Calculated properties

PET-OMat-S (machine-learned potential) predicts that ordered Si₀.₂₅Ge₀.₇₅N (space group Pm) has a formation energy of -0.23 eV/atom.
DFT-r2SCAN gives HfZrB4 (space group Pmmm) a formation energy of -1.07 eV/atom.
DFT-PBEsol predicts that TiTaMn₄ (space group P-3m1) has a formation energy of -0.30 eV/atom.
DFT-r2SCAN predicts that LaNi₃Rh₂ (space group Cmmm) has a formation energy of -0.33 eV/atom.
DFT-HSE06 gives Hf₂ZrGe₂ (space group P4/mbm) a formation energy of -0.81 eV/atom.
DFT-r2SCAN predicts that TaWS₅ (space group C2/c) has a formation energy of -0.48 eV/atom.
In experiments on AgZn3 (P63/mmc), the formation enthalpy is -0.0564 eV/atom (298 K). DFT-r2SCAN gives AgZn₃ (space group Cmcm) a formation energy of -0.03 eV/atom.
DFT-r2SCAN gives ReTcB4 (space group Pmma) a formation energy of -0.47 eV/atom.